When Rb3CePr2Se6 in C2/m is calculated with r²SCAN+rVV10, the total magnetic moment without the Pr 4f contribution is 1 μB per formula unit and the magnetization μ_0M (Pr-4f moments not included) is 0.030 T.